DFT results

At the HSE06 level, BaC2 [P42/mnm] shows a calculated band gap Eg of 2.88 eV.
At the r²SCAN level, La₅Rh₂Bi [I4/mcm] shows a ρλ along the worst axis of 52.0 ×10⁻¹⁶ Ω m² and a transport spin polarization of -11 %.
At the LDA level, Cd₃HgO₄ [Pm-3m] shows a frequency of the lowest Γ-point optical mode (negative values denote imaginary frequencies) of 73.89 cm^-1.
At the HSE06 level, La₂Sc₄In₃Ga₃ [I4/mmm] shows a calculated band gap Eg of 0.00 eV.
According to r²SCAN, rutile NbO2 [P42/mnm] has a formation energy of -2.80 eV per atom. As measured, it has a formation enthalpy of -797 kJ/mol (rutile type).
According to r²SCAN, Nb₃NiAl₂N [Fd-3m] has a 4d-projected electron count per Nb site in the occupied bands of 4.0, a Nb 4d-band center vs. EF (occupied states) of -2.70 eV, a 3d-projected electron count per Ni site in the occupied bands of 8.9, a Ni 3d-band center vs. EF (occupied states) of -2.26 eV, a 3p-projected electron count per Al site in the occupied bands of 2.4 and an Al 3p-band center vs. EF (occupied states) of -3.37 eV.
According to MACE-MPA-0 (machine-learned potential), Ca₂RuZnO₆ [I4/m] (keeping the Sr₂RuZnO₆ lattice) has a frequency of the lowest Γ-point optical mode (negative values denote imaginary frequencies) of -134.5 cm^-1.
According to HSE06, the F–N complex (F_O–N_O) in IGZO (InGaZnO₄) [P2/m] (ordered alloy phase) has a total magnetization for charge state q = +3 of 1 μ_B, a total magnetization for charge state q = +1 of 1 μ_B and a total magnetization for charge state q = 0 of 0 μ_B.